Computed values

Crystal & Symmetry & System & Method & Result \\
\hline
Ga$_2$Sc$_5$ & Ibam & - & r²SCAN & ρ × λ (worst axis) 33.5 ×10⁻¹⁶ Ω m²; current spin polarization -2 % \\
PtRhRu & I4mm & - & r²SCAN & reflectivity (450 nm) 75 %; reflectivity (550 nm) 77 %; reflectivity (633 nm) 79 %; reflectivity (650 nm) 79 % \\
Bi11Sc12AsO48 & C2 & - & r²SCANh & total magnetic moment per atom 0.0 μB/atom \\
CuEuSF & P4/nmm & - & r²SCAN & number of electrons in occupied 5d states per Eu atom 0.9; occupied Eu 5d band center relative to the valence band maximum -5.92 eV; number of electrons in occupied 4f states per Eu atom 6.9; occupied Eu 4f band center relative to the valence band maximum -0.14 eV; number of electrons in occupied 3d states per Cu atom 9.8; occupied Cu 3d band center relative to the valence band maximum -3.58 eV \\
β-U$_2$Na$_2$O$_7$ & - & - & HSE & computed minimum vertical gap between the valence and conduction bands 3.70 eV; computed E$_g$ (with SOC) 3.10 eV; computed E$_g$^dir (with SOC) 3.23 eV \\
Zn$_9$Pd$_2$Sc$_3$ & Immm & - & r²SCAN & density of states at the Fermi level 0.51 per eV per atom \\
Sn$_4$Pd$_2$Ca$_3$ & C2/m & - & r²SCAN & mean Bader basin volume V$_{Bader}$ of Ca 15.1 Å3; mean Bader basin volume V$_{Bader}$ of Pd 25.9 Å3; mean Bader basin volume V$_{Bader}$ of Sn 32.6 Å3 \\
ordered Ge$_{0.25}$Si$_{0.75}$ & P-4m2 & H$_{i}$ center, in the growth that favours it most & r²SCAN with HSE06 band edges & charge-state +1 formation energy (E$_F$ at the VB maximum) 1.62 eV; charge-state 0 formation energy (E$_F$ at the VB maximum) 2.51 eV; charge-state -1 formation energy (E$_F$ at the VB maximum) 2.77 eV \\